First-principles data

Calculations on rhombohedral Li1 O6 Os1 U1 [R3] with r2SCAN+U yield a total magnetic moment per formula unit of 0.00 μB.
With r2SCAN+rVV10, we obtain for tetragonal Ag1 K1 Li1 S4 Sb1 [P-421m] a net magnetic moment per f.u. of 0.00 Bohr magnetons.
With DFT-r2SCAN, we obtain for B2 lithium auride a total moment μ_tot of 0.00 μB per formula unit.
With DFT-r2SCAN, we obtain for orthorhombic Ba2 Ca3 Sr6 [Immm] a total magnetic moment of 0.32 μB per formula unit.
Calculations on cubic Ca4 Nb6 O19 [I23] with r2SCAN+rVV10 yield a net magnetic moment of 0.00 μB per formula unit.
With DFT-r2SCAN, we obtain for Cs4Cu2PdS6 [C2/m] a magnetic moment of 0.00 μB/formula unit.
With r2SCAN+rVV10, we obtain for SnSiO4 [C2] a magnetic moment of 0.00 μB per formula unit.
With DFT-PBEsol, we obtain for tetragonal Al2 Co2 Ni1 Pt1 [P-4m2] (remark: another spin order may be lower) a total spin moment of 3.52 μB/formula unit.
Calculations on ScVMnOs [F-43m] with DFT-PBE (remark: doubtful; another spin order may be lower) yield a magnetic moment per formula unit of 0.72 μB.
Calculations on orthorhombic Ba4 Co1 Nb1 O8 [Cmmm] with PBE+U yield a total spin moment per formula unit of 0.00 μB.
With r2SCAN0, we obtain for hexagonal lutetium scandium oxide [P63cm] a total spin moment of 0.00 μB per formula unit.
Calculations on Lu2Ru2O7 [Fd-3m] with MVS (remark: other calculations of this phase find no net moment) yield a net magnetic moment of 4.00 μB/formula unit.
Calculations on tetragonal Al1 Fe1 Pb1 [I4mm] with DFT-r2SCAN (remark: doubtful: two programs disagree under PBEsol; another spin order may be lower) yield a magnetic moment of 2.44 μB per formula unit.
Calculations on triclinic Au1 Ga1 O5 Si1 [P1] with DFT-r2SCAN yield a net moment per formula unit of 0.01 μB.
With DFT-r2SCAN, we obtain for orthorhombic Cu2 Li9 N5 Sr2 [Cmmm] a total magnetic moment of 0.00 μB/formula unit.
With DFT-r2SCAN, we obtain for MgCo2P2 [I4/mmm] (remark: the magnetic order is undecided) a total spin moment of 0.00 μB/formula unit.
With AM05, we obtain for orthorhombic Co1 Fe7 Pt8 [Cmmm] (remark: another spin order may be lower) a total moment μ_tot of 24.89 μB per formula unit.
Calculations on LiNbO3-type LiUO3 with DFT-PBEsol (remark: other calculations of this phase find no net moment) yield a net magnetic moment of 1.0 μB per formula unit.
With DFT-PBE, we obtain for orthorhombic Fe1 Mn1 Ni1 Pd1 [Pmmm] (remark: another spin order may be lower) a magnetic moment of 7.33 μB/formula unit.
Calculations on PtBe [Pm-3m] with DFT-r2SCAN yield a magnetic moment of 0.00 μB/formula unit.
Calculations on BaScO3 [Pm-3m] with DFT-r2SCAN yield a total spin moment of 1.0 μB/formula unit.
Calculations on tetragonal Am1 Ba2 O6 Zr1 [P4/mmm] with DFT-r2SCAN yield a total magnetic moment of 0.00 μB/formula unit.
Calculations on rhombohedral Fe6 Ge4 Li1 [R-3m] with r2SCAN+rVV10 (remark: other calculations of this phase find no net moment) yield a total spin moment of 13.44 μB per formula unit.
Calculations on monoclinic Ag1 Ca2 Zn3 [Cm] with DFT-r2SCAN yield a magnetic moment per formula unit of 0.00 μB.